Calculated properties

## zinc gold fluoride (ZnAuF6) (R-3, No. 148)
r2SCAN results
hole mass (in the ab plane): 4.9 m_e
hole mass (along c): 2.6 m_e

## ordered Sn0.25Ge0.75S (Pm, No. 6), CB electrons
HSE06+SOC results
Seebeck coefficient at 900 K (doping 1e+18 per cm³): -663 μV/K
Seebeck coefficient at 900 K (doping 1e+19 per cm³): -466 μV/K
Seebeck coefficient at 900 K (doping 1e+20 per cm³): -272 μV/K
Seebeck coefficient at 900 K (doping 1e+21 per cm³): -114 μV/K

## zirconium nickel antimonide (Zr4NiSb) (P4/mcc, No. 124), NSP calculation
r2SCAN results
formation energy: -0.43 eV per atom

## Tb3CuSiSe7 (P6_3, No. 173), magnesium-on-copper substitution (MgCu)
r2SCAN with HSE06 band edges results
remark: 4f levels left out
transition level above valence band (+1/0): 2.32 eV
transition level below conduction band (+1/0): 0.03 eV

## barium niobium oxide (BaNbO3) (P6_3/mmc, No. 194)
SevenNet-l3i5 (machine-learned potential) results
lowest optical phonon at the zone centre (negative if imaginary): 55.29 cm⁻¹

## intermetallic Ni3Pt2 (R-3m, No. 166)
r2SCAN results
formation energy: -0.05 eV per atom

## Ti3O3N2 (Cmcm)
r2SCAN+rVV10 results
shear modulus: 92 GPa
Young's modulus: 241 GPa

## barium iridium oxide (Ba2Ir3O8) (C2/m, No. 12)
r2SCAN results
remark: without LO-TO splitting
highest zone-center phonon frequency: 645 cm⁻¹

## AgInTeSe (I2_12_12_1, No. 24)
r2SCAN+rVV10 results
energy above hull: 11 meV/atom
cohesive energy: 3.16 eV/atom
density: 5.86 g/cm³
formation energy with spin-orbit coupling: -0.397 eV/atom

## SrPt2AlGe (P4/nmm), on the lattice of SrPt2SnGe
r2SCAN results
density of states within about 0.2 eV of the Fermi level: 0.539 states/eV per atom

## intermetallic Mg4Cu2Zn3 (C2/m, No. 12)
r2SCAN results
permittivity at 633 nm (ε1): -18
permittivity at 633 nm (ε2): 23

## La6Sb3AsSe2 (C2/m, No. 12)
r2SCAN+rVV10 results
band centre from the Fermi level (filled shells, Se 4p): -4.20 eV

## Sr2ScO3F (P4/nmm, No. 129)
PBEsol results
volume: 14.8 Å³ per atom

## YAlSi (I41md), (110) surface, 4.3 Å film
HSEsol results
remark: doubtful: it includes the strain energy of another functional's geometry
surface energy: 1.31 J/m²

## NdB6 (Pm-3m)
BEEF-vdW results
isotropic shear modulus: 108 GPa
isotropic Young's modulus: 269 GPa
isotropic Poisson's ratio: 0.245
elastic constant C11: 461 GPa
elastic constant C12: 32.5 GPa
elastic constant C13: 32.5 GPa
experiment: C11 469 GPa (single crystal, 200 K, ultrasonic), C12 73 GPa (single crystal, 200 K, ultrasonic)

## NaMnSi2O6 pyroxene
r2SCAN+U results
hole mass (at 3° from c): 2.5 m_e
hole mass (along b): 14 m_e
hole mass (at 3° from the normal to the bc plane): 48 m_e